First-principles data

Crystal, Space group, Method, Result
BaMgMo2O8, P-3m1, DFT-r2SCAN, elastic constant (C11) 110 GPa; elastic constant (C12) 59.1 GPa; elastic constant (C13) 36.5 GPa; elastic constant (C33) 80.6 GPa; elastic constant (C44) 22.7 GPa; elastic constant (C14) 6.0 GPa
SrLa2SnO6, R3, DFT-r2SCAN, elastic constant (C15) 11.6 GPa
CaB2C6, Fmm2, DFT-r2SCAN, elastic constant (C44) 12.2 GPa; elastic constant (C55) 266 GPa; elastic constant (C66) 17.2 GPa
MgRh2Ga, P4/mmm, DFT-r2SCAN, elastic constant (C11) 282 GPa; elastic constant (C12) 114 GPa; elastic constant (C13) 105 GPa; elastic constant (C33) 249 GPa; elastic constant (C44) 95.7 GPa; elastic constant (C66) 97.4 GPa
SnGeSiO6, P312, DFT-r2SCAN, elastic constant (C11) 474 GPa; elastic constant (C12) 172 GPa; elastic constant (C13) 147 GPa; elastic constant (C33) 369 GPa; elastic constant (C44) 148 GPa; elastic constant (C15) -23.9 GPa
MgMn2Sb4O12, P1, r2SCAN+U, elastic constant (C11) 131 GPa; elastic constant (C12) 76.9 GPa; elastic constant (C13) 99.5 GPa; elastic constant (C22) 151 GPa; elastic constant (C23) 83.2 GPa; elastic constant (C33) 184 GPa
Ca2Pd2Sn, C2/c, DFT-r2SCAN, elastic constant (C44) 21.7 GPa; elastic constant (C55) 29.5 GPa; elastic constant (C66) 27.3 GPa; elastic constant (C15) -10.8 GPa; elastic constant (C25) 2.0 GPa; elastic constant (C35) -6.2 GPa
Sc8SiTe3, Pm, DFT-r2SCAN, elastic constant (C11) 145 GPa; elastic constant (C12) 45.6 GPa; elastic constant (C13) 40.9 GPa; elastic constant (C22) 118 GPa; elastic constant (C23) 54.0 GPa; elastic constant (C33) 121 GPa
SrCa7Mn7TiO23, P1, r2SCAN+U, elastic constant (C45) 4.1 GPa; elastic constant (C46) 0.8 GPa; elastic constant (C56) 0.0 GPa
CsBeF3, Pnma, DFT-r2SCAN, elastic constant (C11) 46.7 GPa; elastic constant (C12) 26.7 GPa; elastic constant (C13) 8.3 GPa; elastic constant (C22) 42.3 GPa; elastic constant (C23) 8.7 GPa; elastic constant (C33) 23.5 GPa
MnRuRh6, P4/mmm, DFT-r2SCAN, elastic constant (C11) 478 GPa; elastic constant (C12) 101 GPa; elastic constant (C13) 182 GPa; elastic constant (C33) 412 GPa; elastic constant (C44) 193 GPa; elastic constant (C66) 101 GPa
Bi2CoTiO6, R3, r2SCAN+U, elastic constant (C11) 207 GPa; elastic constant (C12) 126 GPa; elastic constant (C13) 46.3 GPa; elastic constant (C33) 133 GPa; elastic constant (C44) 36.1 GPa; elastic constant (C14) 22.1 GPa
Ca3Co4P4, I-43m, DFT-r2SCAN, elastic constant (C11) 239 GPa; elastic constant (C12) 67.1 GPa; elastic constant (C44) 68.3 GPa
RbCrIO6, C2, DFT-r2SCAN, elastic constant (C44) 14.1 GPa; elastic constant (C55) 15.3 GPa; elastic constant (C66) 18.8 GPa; elastic constant (C15) 6.3 GPa; elastic constant (C25) -6.4 GPa; elastic constant (C35) 0.7 GPa
Ni4IrPt3, C2/m, DFT-r2SCAN, elastic constant (C11) 371 GPa; elastic constant (C12) 193 GPa; elastic constant (C13) 143 GPa; elastic constant (C22) 365 GPa; elastic constant (C23) 192 GPa; elastic constant (C33) 397 GPa
Ta6W5Mn, Immm, DFT-r2SCAN, elastic constant (C11) 330 GPa; elastic constant (C22) 301 GPa